GePTe3 (space group R-3) by vdW-DF3-opt2 → volume of the unit cell (hexagonal axes, Z = 6) 857.6 Å³
TiSe3 (space group P21/m) by r²SCAN+rVV10 → unit-cell volume (8 atoms) 174.0 Å³
InGa4P2As3 (space group Imm2) by GFN1-xTB (tight binding) → volume of the conventional unit cell 471.9 Å³, number of formula units Z 2
AsTeI (space group C2/m) by r²SCAN+D4 → unit-cell volume 389.3 Å³, number of formula units Z 4
Zn7Ni (space group Fm-3m) by r2SCAN → volume of the conventional unit cell 425.3 Å³, number of formula units Z 4
Si3GeO8 (space group C2/m) by SevenNet-0 (machine-learned potential) → volume of the unit cell 202.2 Å³, number of atoms in the cell 24
B1 barium oxide by PBE+D4 → unit-cell volume (Z = 4) 172.1 Å³
Ir3S8 (space group R-3) by r2SCAN → cell volume V (hexagonal axes) 551.4 Å³, number of formula units Z 3, volume per atom 16.71 Å³
PbSr4Se5 (space group I4/m) by mBEEF → unit cell volume 622.0 Å³, number of formula units Z 2
ZrRuNiZn (space group Pmmm) by optPBE-vdW → cell volume 59.89 Å³, number of atoms in the cell 4
Ag7Pt2 (space group P-62m) by PET-OMAD-S (machine-learned potential) → unit cell volume (9 atoms) 147.2 Å³
AlTaO4 (space group Pnc2) by SevenNet-0 (machine-learned potential) → volume of the conventional unit cell (12 atoms) 125.0 Å³
K2H5F7 (space group P21/c) by r2SCAN → volume of the unit cell 663.0 Å³, number of atoms in the cell 56, volume per atom 11.84 Å³
Ni4W3 (space group I4/mmm) by PET-OMat-S (machine-learned potential) → unit cell volume 183.3 Å³, number of atoms in the cell 14
SbS2 (space group C2/m) by MACE-MPA-0+D3(BJ) (machine-learned potential) → cell volume 274.8 Å³, number of formula units Z 4
FeAl(BO3)2 (space group C2) by r²SCAN+U → unit cell volume (Z = 4) 356.8 Å³
AgY2O2 (space group I4/mmm) by MACE-MPA-0 (machine-learned potential) → unit-cell volume 186.6 Å³, number of atoms in the cell 10
silicon monosulfide (SiS) (space group Cmc21) by LDA → unit cell volume 165.6 Å³, number of atoms in the cell 8
AuPt3 (space group I4/mmm) by r²SCAN+D3(BJ) → volume of the unit cell 124.5 Å³, number of formula units Z 2
phosphorus pentoxide (P2O5) (space group Pmn21) by r²SCAN+rVV10 → conventional cell volume (14 atoms) 193.1 Å³
SnPd4Ge (space group Pnma) by r2SCAN → unit cell volume 387.1 Å³, number of formula units Z 4
CrTiNa2O6 (space group P4/mmm) by r2SCAN → unit cell volume 106.5 Å³, number of atoms in the cell 10
Co3AsO8 (space group R-3m) by PET-OMat-S (machine-learned potential) → unit cell volume (hexagonal axes) 383.2 Å³, number of formula units Z 3
Sr9P5N (space group Cm) by PBEsol → conventional cell volume (Z = 2) 888.6 Å³
NiCoTc2O6 (space group R-3) by r²SCAN+rVV10 → cell volume V (hexagonal axes, Z = 6) 624.0 Å³, volume per atom 10.40 Å³
beta-magnesium pyrophosphate (space group C2/m) by MACE-MPA-0 (machine-learned potential) → unit-cell volume 242.0 Å³, number of atoms in the cell 22
W2CoRuCu3Ni (space group C2/m) by r²SCAN+rVV10 → volume of the conventional unit cell 201.1 Å³, number of formula units Z 2
molybdenum monoarsenide (MoAs) (space group P-6m2) by r²SCAN+rVV10 → unit cell volume (2 atoms) 32.02 Å³
hafnium pentatelluride (HfTe5) (space group Cmcm) by LDA → unit-cell volume 760.6 Å³, number of formula units Z 4
Mo6NbS8 (space group R-3) by r2SCAN → conventional cell volume (hexagonal axes) 779.4 Å³, number of atoms in the cell 45, volume per atom 17.32 Å³
InBP2 (space group R3m) by PBE → unit cell volume (hexagonal axes, Z = 3) 221.9 Å³
Ti2TaC (space group Cmmm) by r2SCAN → cell volume V (Z = 2) 115.2 Å³